Computed values

With HSE03+SOC, we obtain for NaCaMgInBr6 (#146) a calculated lowest direct band-gap energy E_dir of 3.848 eV, a G_Hill of 9.24 GPa, a modulus of elasticity (Hill average) of 24.46 GPa, an elastic stiffness constant C11 of 37.32 GPa, an elastic stiffness constant C12 of 19.61 GPa and an elastic stiffness constant C13 of 16.81 GPa.

Calculations on La2Cu3Au2 (C2/m) with r²SCAN yield a mean Bader atomic volume of lanthanum of 22.5 Å^3, a mean Bader atomic volume of copper of 16.8 Å^3 and a mean Bader atomic volume of gold of 26.8 Å^3.

Calculations on YTiGe (#129) with HISS (remark: without LO-TO splitting) yield a highest phonon wavenumber at q = 0 (without LO–TO splitting) of 272 cm^-1.

Calculations on ScTiP (P4/nmm) with r²SCAN yield a length of lattice vector a of 3.752 Å, a lattice constant c of 7.080 Å, a mass density of 4.124 g cm⁻³, an average nearest-neighbor distance of 2.656 Å and a smallest interatomic separation of 2.613 Å.

With r²SCAN+U, we obtain for Mg14MnVO16 (P4/mmm) a magnitude of e²qQ/h at the V site of 0.801 MHz and a highest V NQR frequency of 0.172 MHz.

With r²SCAN+rVV10 with HSE06 band edges, we obtain for P-421m AgYTe2(101) on P-3m1 La2O2Se(0001) a ΔE_v (film relative to the substrate) of 0.43 eV and a ΔE_c (film relative to the substrate) of -1.39 eV.

Calculations on Ca2Sn3 (P4/mbm) with r²SCAN yield a mean Bader charge on calcium atoms of 1.37 e and a mean Bader charge on tin atoms of -0.92 e.

Calculations on ScNi3Ga2 (P63/mmc) with r²SCAN yield a compression modulus of 147 GPa.

With r²SCAN, we obtain for BaAuSeF (#67) a conduction-band effective mass of 0.55 m_e.

Calculations on Be_i in MgBeSe2 (#122) with r²SCAN with HSE06 band edges yield a zero-phonon line for hole capture in charge state 0 of 2.33 eV, a d_FC (hole capture, initial charge state 0) of 1.16 eV, a mean phonon energy E_ph for capture of a hole by the 0 charge state of 40 meV, a lower bound to the Huang-Rhys S factor for hole capture at a centre in charge state 0 of 28.8, a crossing-point barrier for nonradiative multiphonon hole capture by the center in charge state 0 of 0.30 eV and a vertical emission energy for radiative hole capture by the 0 state of 1.17 eV.

With LDA, we obtain for Ca6S5 (#12) (remark: doubtful: it includes the strain energy of another functional's geometry) a formation energy per atom of -2.1 eV per atom.

Calculations on non-crystalline Ge26As39S35 with r²SCAN+rVV10 (remark: a learned potential made the glass) yield a ρ of 3.885 g cm⁻³, a Young's modulus of 29.660 GPa, a mean coordination of 2.907, a bond length (mean) of 2.376 Å and a ΔE_f of -0.080 eV per atom.